ZrN2O6F2 (P-3m1) by r²SCAN+D3(BJ) → conventional cell volume 128.7 Å³, number of atoms in the cell 11
cesium calcium iodide (Cs<sub>2</sub>CaI<sub>4</sub>) (I4/mmm) by vdW-DF3-opt2 → unit cell volume (Z = 2) 685.2 Å³
HP<sub>2</sub>O<sub>2</sub>F<sub>3</sub> (P-1) by r²SCAN+D3 → volume of the unit cell (16 atoms) 220.3 Å³
strontium molybdenum tungsten sulfide (SrMoWS<sub>6</sub>) (C2) by PET-OMAD-S (machine-learned potential) → cell volume (Z = 2) 413.4 Å³
rock-salt tantalum carbide (Fm-3m) by r2SCAN → conventional cell volume 88.80 Å³, number of formula units Z 4, volume per atom 11.10 Å³
cesium neptunium bromide (Cs<sub>2</sub>NpBr<sub>6</sub>) (Fm-3m) by r²SCAN+rVV10 → unit cell volume (Z = 4) 1322 Å³, volume per atom 36.71 Å³
magnesium beryllium zinc telluride (Mg<sub>2</sub>BeZnTe<sub>4</sub>) (R3m) by MACE-MPA-0 (machine-learned potential) → cell volume (hexagonal axes) 726.4 Å³, number of atoms in the cell 24
Zr<sub>2</sub>NS (P6<sub>3</sub>/mmc) by PBEsol → volume of the conventional unit cell 116.3 Å³, number of formula units Z 2
ThRuSi (I41md) by r2SCAN → conventional cell volume (12 atoms) 251.3 Å³
barium magnesium antimonide (BaMg<sub>2</sub>Sb<sub>2</sub>) (P-3m1) by r²SCAN+rVV10 → conventional cell volume 160.7 Å³, number of formula units Z 1
W24N47Cl (P1) by r2SCAN → unit cell volume 1467 Å³, number of atoms in the cell 72, volume per atom 20.38 Å³
tantalum tungsten germanide (TaWGe) (P4/nmm) by BEEF-vdW → unit cell volume 100.2 Å³, number of atoms in the cell 6, volume per atom 16.70 Å³
gallium antimonate (GaSbO<sub>4</sub>) (Pnc2) by MS2 → cell volume (Z = 2) 128.3 Å³
K<sub>2</sub>BiIO<sub>6</sub> (Fm-3m) by HSE06 → conventional cell volume (Z = 4) 584.5 Å³
Sb2PS2 (C2/m) by PBEsol → unit cell volume (20 atoms) 445.1 Å³
brown phase BaNd<sub>2</sub>CuO<sub>5</sub> by r2SCAN → unit cell volume 263.0 Å³, number of formula units Z 2
BiSO<sub>3</sub>F (P2<sub>1</sub>/m) by SevenNet-l3i5 (machine-learned potential) → volume of the conventional unit cell 216.4 Å³, number of formula units Z 2
Mg-Ni-Pt-Zn compound MgNiPtZn (I-4m2) by r2SCAN → unit cell volume 109.4 Å³, number of atoms in the cell 8
lithium copper phosphide (Li<sub>2</sub>CuP) (P6<sub>3</sub>/mmc) by optB88-vdW → unit-cell volume 109.6 Å³, number of formula units Z 2, volume per atom 13.70 Å³
hcp copper by PBE → unit cell volume 24.19 Å³, number of atoms in the cell 2
palladium indium germanide (Pd<sub>2</sub>InGe) (Pmn2<sub>1</sub>) by PET-OMAD-S (machine-learned potential) → volume of the conventional unit cell 136.7 Å³, number of formula units Z 2, volume per atom 17.09 Å³
aluminum arsenate (AlAsO<sub>4</sub>) (P3<sub>1</sub>21) by r2SCAN → unit cell volume (18 atoms) 247.3 Å³
IrRu7 (Fm-3m) by MS0 → unit-cell volume 430.8 Å³, number of atoms in the cell 32
Zr<sub>2</sub>P<sub>2</sub>O (C2/m) by r²SCAN+SOC → cell volume 378.3 Å³, number of atoms in the cell 20